Computed values

At the r²SCAN+rVV10 level, RbTlHg2Cl6 [C2/c] shows an E_hull of 57 meV atom⁻¹, a cohesive energy E_c of 2.44 eV atom⁻¹, a mass per unit volume of 5.11 g/cm³ and a formation enthalpy with spin-orbit coupling of -1.170 eV atom⁻¹.
According to PBEsol+DMFT at 600 K with a fixed double counting, Mn3GaC [Pm-3m] has a magnetic-ion character at the poorer band edge in DMFT, set to 0 if gapless or if a wide band determines the gap of 0.00 % and an average long-lived magnetic moment of the Mn atoms from DMFT of 2.51 μ_B.
According to r2SCAN, Y4N3 [I4/mmm] (remark: metallic, and in good metals electrons carry most of the heat) has an electronic thermal conductivity LσT at 300 K (Wiedemann–Franz) of 22 W/m-K, a K/μ of 1.36, a longitudinal acoustic velocity of 6.83 km s⁻¹, a transverse sound velocity of 4.16 km s⁻¹, an average sound velocity of 4.59 km s⁻¹, a Debye temp. of 532 K and a glass limit of κ_lat of 1.3 W/m-K.
According to r²SCAN+rVV10, Na4CdP2 [R-3m] has an elastic stiffness C11 of 51.0 GPa, an elastic stiffness C12 of 12.7 GPa, an elastic stiffness C13 of 11.3 GPa, an elastic stiffness C33 of 69.2 GPa, an elastic stiffness C44 of 7.5 GPa and an elastic stiffness C14 of -2.9 GPa.
According to r²SCAN with HSE06 band edges, a F interstitial (F_i) in cubic KY3F10 (at the defect's most favorable μ limit) has a formation energy at the VBM for charge state +1 of 0.22 eV, a formation energy at the VBM for charge state 0 of 1.33 eV and a formation energy at the VBM for charge state -1 of 3.06 eV.
At the LDA level, VRhCoPd [Pmmm] shows a mean atomic volume of 12.4 A^3/atom.
At the r2SCAN level, the ordered Hg0.5Cd0.5O(01-12) surface [R-3m] (O-terminated, with HgCd beneath, from the bulk band edges) shows a VBM depth below vacuum of 5.63 eV.
At the ensemble Monte Carlo (on r²SCAN's valleys corrected by HSE06) level, ordered Mg0.8Zn0.2O [I4/m] (bands: hse06, direction: fastest, kelvin: 600, field: 100, length: 50) (remark: still rising where the simulation ends) shows a maximum of the electron velocity–field curve at 600 K of 1.96 10⁷ cm/s.
At the r²SCAN with HSE06 band edges level, Y on the Ce site (Y_Ce) in CeHf3O8 [P-1] shows an E_ZPL (electron capture, initial charge 0) of 2.99 eV, a reorganisation energy λ for electron capture by a centre of charge 0 of 0.95 eV, a mean phonon energy E_ph for capture of an electron by the 0 charge state of 46 meV, a lower bound on the Huang–Rhys factor S for electron capture in charge state 0 of 20.3, a classical barrier for electron capture by multiphonon emission at a center of charge 0 of 1.10 eV and a free-to-bound emission peak (radiative electron capture, initial q = 0) of 2.04 eV.
At the r2SCAN level, Y3Zn2CdIn6 [C2/m] (+2% [010] uniaxial strain, lateral dimensions fixed) shows a lowest zone-center optical phonon frequency (negative if imaginary) of 43.04 cm^-1.
According to HSE06, the KAuC2(110) surface [P4/mmm] (14.9-Å-thick slab) has a calculated bandgap energy of 2.81 eV.
At the HSE06 level, AuCu2SbS4 [I-42m] (uniaxial [001] strain of -1%) shows a mean atomic volume of 20.9 A^3/atom.
According to r2SCAN, SrGaS3 [P-1] (absolute temperature 600 K) has a cubic anharmonicity of the forces at classical thermal amplitudes as a percentage of the harmonic term of 27, a four-phonon percentage of the total scattering rate of heat-carrying phonons of 15 and a percentage of κ_lat carried by phonon coherences of 22.
At the r²SCAN+rVV10 level, Sb2B3N3Te3 [P321] shows a shear modulus of elasticity of 28 GPa and a Young's modulus of 72 GPa.
At the r²SCAN+rVV10 level, ordered YAgTe0.5Se1.5 [Cm] shows a shear modulus of elasticity of 27.1 GPa, a Young's modulus of 70.3 GPa, a Poisson ratio of 0.30, a mass per unit volume of 6.20 g/cm³, a bulk modulus −V(∂P/∂V) of 57.5 GPa and a Ranganathan–Ostoja-Starzewski anisotropy index of 0.40.
According to r2SCAN, In5Te [Cmmm] has a V_zz at the Te nucleus of -10.3 ×10²¹ V/m² and a Te-site field-gradient asymmetry parameter of 0.85.
At the r²SCAN+rVV10 level, FeOCl-type ZrNBr shows an elastic stiffness C11 of 173 GPa, an elastic stiffness C12 of 52.3 GPa, an elastic stiffness C13 of 12.8 GPa, an elastic stiffness C22 of 154 GPa, an elastic stiffness C23 of 14.6 GPa and an elastic stiffness C33 of 31.3 GPa.
According to r2SCAN, HfNb3Mn8 [Cm] has a shear modulus of elasticity of 100 GPa, a Young's modulus of 227 GPa, a Poisson ratio of 0.13, a mass per unit volume of 8.29 g/cm³, a bulk modulus −V(∂P/∂V) of 103 GPa and a Ranganathan–Ostoja-Starzewski anisotropy index of 0.05.
At the r²SCAN+U level, Ca2YWO6 [C2/m] shows a mean atomic volume of 13.2 A^3/atom.
According to r2SCAN, BaCr2S4 [Pmmn] has a mean Bader basin volume V_Bader of Ba of 29.1 Å³, a mean Bader basin volume V_Bader of Cr of 9.8 Å³ and a mean Bader basin volume V_Bader of S of 27.4 Å³.
At the r²SCAN+U level, K4NpPu3O8 [R-3m] shows a spin splitting between the valence band edges of 0.54 eV and an opposite-spin conduction band edge above the CBM of 0.19 eV.
According to r2SCAN, wurtz-stannite Cu2FeSiS4 has a heat capacity per unit mass at constant volume and 298 K of 0.515 kJ/(kg K).
At the r2SCAN level, Rb3SrPb2F9 [P-3m1] shows a V_zz at the Sr nucleus of -5.63 ×10²¹ V/m², a Sr-site field-gradient asymmetry parameter of 0.00, an unsigned quadrupole coupling constant (QCC) of Sr of 41.5 MHz, a highest Sr NQR frequency of 6.92 MHz, a V_zz at the Pb nucleus of 3.82 ×10²¹ V/m² and a Pb-site field-gradient asymmetry parameter of 0.00.
According to r2SCAN, a Ge–C defect pair (Ge_Ga–C_O) in beta-Ga2O3 [C2/m] has a metastable (+3/+4) CTL above the VBM of 0.57 eV, a metastable (+2/+3) CTL above the VBM of 1.14 eV and a metastable (+1/+2) CTL above the VBM of 0.53 eV.